Simulation summary

According to r2SCAN, Y5NiZn4 (space group P4/mmm, #123) has an unscreened Drude plasma energy of 3.78 eV, a minimum unscreened plasma energy over polarizations of 3.24 eV, a lowest volume plasmon energy E_p of 12.75 eV, a percentage of solar radiation absorbed by an opaque slab of 46 %, a visible light transmission (VLT) through a 10 nm film of 31 % and a spectral width of the indefinite-permittivity range of 0.00 eV.

At the r2SCAN level, Mg2NiIr3Sn4 (space group P-4m2) shows an unscreened Drude plasma energy of 3.64 eV, a minimum unscreened plasma energy over polarizations of 3.09 eV, a lowest volume plasmon energy E_p of 15.24 eV, a localised surface plasmon Q factor (−ε_1/ε_2) for 633 nm light of 0.30, a percentage of solar radiation absorbed by an opaque slab of 40 % and a visible light transmission (VLT) through a 10 nm film of 27 %.

At the r2SCAN level, ZrIrGe2 (space group Immm) shows an unscreened Drude plasma energy of 2.94 eV, a minimum unscreened plasma energy over polarizations of 2.50 eV, a lowest volume plasmon energy E_p of 19.48 eV, a percentage of solar radiation absorbed by an opaque slab of 50 %, a visible light transmission (VLT) through a 10 nm film of 21 % and a spectral width of the indefinite-permittivity range of 0.00 eV.

At the r2SCAN level, FeRh4CuAl2 (space group P4/mmm, #123) shows an unscreened Drude plasma energy of 4.58 eV, a lowest volume plasmon energy E_p of 19.30 eV, a percentage of solar radiation absorbed by an opaque slab of 43 %, a visible light transmission (VLT) through a 10 nm film of 19 %, a spectral width of the indefinite-permittivity range of 0.00 eV and a ⟨ε_2^inter⟩ (800–2500 nm) of 24.

At the r2SCAN level, Y3Ru2Ga9 (space group Immm) shows an unscreened Drude plasma energy of 2.41 eV, a minimum unscreened plasma energy over polarizations of 1.69 eV, a lowest volume plasmon energy E_p of 14.89 eV, a percentage of solar radiation absorbed by an opaque slab of 45 %, a visible light transmission (VLT) through a 10 nm film of 17 % and a spectral width of the indefinite-permittivity range of 0.00 eV.

According to r2SCAN, ScPd3Au2 (space group Cmmm, #65) has an unscreened Drude plasma energy of 4.94 eV, a minimum unscreened plasma energy over polarizations of 3.72 eV, a lowest volume plasmon energy E_p of 20.93 eV, a percentage of solar radiation absorbed by an opaque slab of 44 %, a visible light transmission (VLT) through a 10 nm film of 21 % and a spectral width of the indefinite-permittivity range of 0.00 eV.

At the r²SCAN+rVV10 level, SrCa3Pd (space group Pmn21) shows an unscreened Drude plasma energy of 2.16 eV, a minimum unscreened plasma energy over polarizations of 1.99 eV, a lowest volume plasmon energy E_p of 8.82 eV, a localised surface plasmon Q factor (−ε_1/ε_2) for 633 nm light of 1.8, a percentage of solar radiation absorbed by an opaque slab of 28 % and a visible light transmission (VLT) through a 10 nm film of 61 %.

At the r2SCAN level, La2SnSi2 (space group P4/mbm) shows an unscreened Drude plasma energy of 3.16 eV, a minimum unscreened plasma energy over polarizations of 3.08 eV, a lowest volume plasmon energy E_p of 13.46 eV, a percentage of solar radiation absorbed by an opaque slab of 42 %, a visible light transmission (VLT) through a 10 nm film of 22 % and a spectral width of the indefinite-permittivity range of 0.00 eV.

At the r2SCAN level, Pu2C3-type thorium sesquicarbide shows an unscreened Drude plasma energy of 2.23 eV, a lowest volume plasmon energy E_p of 15.23 eV, a percentage of solar radiation absorbed by an opaque slab of 49 %, a visible light transmission (VLT) through a 10 nm film of 25 % and a ⟨ε_2^inter⟩ (800–2500 nm) of 30.

According to r2SCAN, Sr2Rh3IrGe4 (space group P-4m2, #115) has an unscreened Drude plasma energy of 3.97 eV, a minimum unscreened plasma energy over polarizations of 3.44 eV, a lowest volume plasmon energy E_p of 13.61 eV, a percentage of solar radiation absorbed by an opaque slab of 49 %, a visible light transmission (VLT) through a 10 nm film of 32 % and a spectral width of the indefinite-permittivity range of 0.00 eV.

At the r2SCAN level, Pt2Te (space group C2/m, #12) shows an unscreened Drude plasma energy of 6.00 eV, a minimum unscreened plasma energy over polarizations of 5.14 eV, a lowest volume plasmon energy E_p of 11.37 eV, a localised surface plasmon Q factor (−ε_1/ε_2) for 633 nm light of 0.38, a percentage of solar radiation absorbed by an opaque slab of 32 % and a visible light transmission (VLT) through a 10 nm film of 21 %.

At the r2SCAN level, Sr2Pd4Sn3Bi (space group P-4m2, #115) shows an unscreened Drude plasma energy of 4.55 eV, a minimum unscreened plasma energy over polarizations of 2.85 eV, a lowest volume plasmon energy E_p of 11.51 eV, a localised surface plasmon Q factor (−ε_1/ε_2) for 633 nm light of 1.1, a percentage of solar radiation absorbed by an opaque slab of 34 % and a visible light transmission (VLT) through a 10 nm film of 48 %.